DFT-LDA run on SnGeS2 (Cm) finished: unit cell volume = 165.6 Å³, number of formula units Z = 2
PET-OMat-S (machine-learned potential) run on Co3Pd2Ge2Si3 (Cmmm) finished: unit cell volume = 274.6 Å³, number of formula units Z = 2